DFT results

vdW-DF-C09 gives GaMo (R-3m) (remark: doubtful: it includes the strain energy of another functional's geometry) a formation energy of 0.08 eV/atom. RPA@r2SCAN gives V6N (P-31m) a formation energy of -0.28 eV/atom. PBEsol gives PdNiCo₂Hf₄ (Pmm2) a formation energy of -0.51 eV/atom. r2SCAN gives MnCr (Pm-3m) a formation energy of 0.02 eV/atom. r2SCAN+U+rVV10 predicts that Cu₂LiCs₂Br₆ (C2/m) has a formation energy of -1.28 eV/atom. r2SCAN predicts that In₃Pd₁₂Y (P4/mmm) has a formation energy of -0.57 eV/atom. r2SCAN predicts that Cd₃LiRb₄F₁₂ (Im-3m) has a formation energy of -2.64 eV/atom. PBEsol gives Au₅Ge (C2/m) a formation energy of 0.03 eV/atom.